At the TPSS level, ZnBeGe2P2As2 (space group P1) (remark: doubtful) shows an electron effective mass of 0.40 m0.

At the r2SCAN+rVV10 level, Cs3GeCl7 (space group P4/mbm) shows an electron effective mass for density of states calculations of 2.7 m0, a conduction-band effective DOS at 300 K of 1.1e+20 cm⁻³, an energy distance from the lowest conduction band to the next of 0.00 eV, a hole mass of 4.2 m0, a hole DOS mass m_dh of 20 m0 and an effective density of states in the valence band at 300 K of 2.3e+21 cm⁻³.

According to r2SCAN+rVV10, o-SiP2 (space group Pbam) (at 300 K) has an upper cut-off frequency enclosing 50% of the integrated spectral thermal conductivity κ(ω) of 94 1/cm and an upper cut-off frequency enclosing 90% of the integrated spectral thermal conductivity κ(ω) of 195 1/cm.

At the HSE level, C16H12O (space group P-1) shows a theoretical smallest valence-to-conduction band separation at the same k-point of 3.91 eV and a theoretical E_gap with SO coupling of 3.86 eV.

At the r2SCAN+rVV10 level, Hf0.51Al0.26Ti0.23O1.87 glass (remark: a learned potential made the glass) shows an ε_∞ of 4.22 and a static relative permittivity of 17.6.

According to r²SCAN, Mo3S3Br (space group R-3) has a V_zz(Mo) of 4.13 ×10²¹ V/m², a molybdenum electric field gradient (EFG) asymmetry parameter of 0.08, an absolute value of the nuclear quadrupole coupling constant of molybdenum of 2.20 MHz, a highest Mo NQR frequency of 0.659 MHz, a V_zz(S) of -3.85 ×10²¹ V/m² and a sulfur electric field gradient (EFG) asymmetry parameter of 0.54.

At the r2SCAN+rVV10 level, Pu2YK3S6 (space group C2/m) shows an electron effective mass for density of states calculations of 17 m0, a conduction-band effective DOS at 300 K of 1.8e+21 cm⁻³, an energy distance to the next-lowest conduction band with the same spin orientation of 0.00 eV, a hole DOS mass m_dh of 21 m0, an effective density of states in the valence band at 300 K of 2.4e+21 cm⁻³ and an E(VB) − E(VB−1) in the spin channel of the valence-band maximum of 0.00 eV.

At the r²SCAN level, InRhLu (space group Pnma) shows a Fermi-level DOS projected onto Lu 5d orbitals (per eV per Lu atom) of 0.41, a Fermi-level DOS projected onto Lu 4f orbitals (per eV per Lu atom) of 0.003, a Fermi-level DOS projected onto Rh 4d orbitals (per eV per Rh atom) of 0.35, a Fermi-level DOS projected onto In 5s orbitals (per eV per In atom) of 0.046 and a Fermi-level DOS projected onto In 5p orbitals (per eV per In atom) of 0.38.

According to r2SCAN+rVV10, CH5BN2S (space group Pnma) has an E_f of -0.3 eV/atom.

At the r²SCAN level, Ga2InLa3 (space group P4/mmm) shows an energy below which phonons contribute half of the electrical resistivity at 77 K of 5.6 meV.

At the r²SCAN level, FeCo2Al3 (space group P4/mmm) shows a V_zz(Fe) of -4.04 ×10²¹ V/m², an iron electric field gradient (EFG) asymmetry parameter of 0.00, a V_zz(Co) of 2.21 ×10²¹ V/m², a cobalt electric field gradient (EFG) asymmetry parameter of 0.00, an absolute value of the nuclear quadrupole coupling constant of cobalt of 22.4 MHz and a highest Co NQR frequency of 4.80 MHz.

According to r2SCAN+rVV10, Ca5YTe6 (space group C2/m) has an avg. Bader vol. (Ca) of 14.7 Å^3, an avg. Bader vol. (Y) of 17.2 Å^3 and an avg. Bader vol. (Te) of 47.2 Å^3.

At the r²SCAN level, FePrSi (space group P4/nmm) shows a worst-axis ρ_0λ of 33.9 ×10⁻¹⁶ Ω m².

At the r2SCAN with HSE06 band edges level, interstitial Ga in Ga2S3 (space group Imm2) shows a (+1/+3) thermodynamic transition level above the valence band edge of 1.08 eV, a (+1/+3) thermodynamic transition level below the conduction band edge of 1.50 eV, a (-1/+1) thermodynamic transition level above the valence band edge of 1.95 eV, a (-1/+1) thermodynamic transition level below the conduction band edge of 0.64 eV, a (-3/-1) thermodynamic transition level above the valence band edge of 2.43 eV and a (-3/-1) thermodynamic transition level below the conduction band edge of 0.15 eV.

According to r²SCAN, Pt5P2 (space group C2/c) has a shortest Pt–P bond length of 2.31 Å.

According to HSE, Tb-site Zr (ZrTb) in AlTbSr2Se5 (space group Cmc21) (remark: further charges may be stable; 4f levels left out) has a (0/+1) thermodynamic transition level above the valence band edge of 1.95 eV and a (0/+1) thermodynamic transition level below the conduction band edge of 0.51 eV.

At the r2SCAN+rVV10 level, HfAc2Rb2Se6 (space group C2/m) shows a Se 4p PDOS per atom integrated over occupied states of 4.7 and an occupied Se 4p band centre relative to the VBM of -1.30 eV.

At the r2SCAN+rVV10 level, TaCs2Br4F2 (space group C2/m) shows a F 2p PDOS per atom integrated over occupied states of 5.5 and an occupied F 2p band centre relative to the VBM of -6.56 eV.

At the r²SCAN level, Mo3FeS4 (space group P-1) shows a paramagnetic Curie temperature θ_p of 933 K.

According to r2SCAN+rVV10 with HSE06 band edges, a Te vacancy defect (VTe) in CdMg3Te4 (space group P-43m) has a 300 K emission peak width (FWHM) for capture of a VBM hole by the +1 charge state of 0.54 eV.

According to r2SCAN with HSE06 band edges, Cu on Mg's site in Sr2MgH6 (space group P-3m1) (remark: further charges may be stable) has an unpaired electron number in the q = +3 state of 0.00, an unpaired electron number in the q = +2 state of 1, an unpaired electron number in the q = +1 state of 0.00 and an unpaired electron number in the q = -1 state of 0.00.

At the r²SCAN level, Ni9Ti2Y (space group P4/mmm) shows a L* of 84, an a* of 0.00, a CIELAB b* of 0.00 and a CIELAB chroma of 0.00.

According to r²SCAN, NiVBaP2 (space group I-4m2) has a C11 of 156 GPa, a C12 of 42.1 GPa, a C13 of 51.8 GPa, a C33 of 108 GPa, a C44 of 39.1 GPa and a C66 of 60.1 GPa.

According to r2SCAN+rVV10, the (011) surface of Rb2S5 (space group P212121) (ending in half a plane of S over Rb2S2, from the bulk band edges) has a VBM depth below vacuum of 4.5 eV.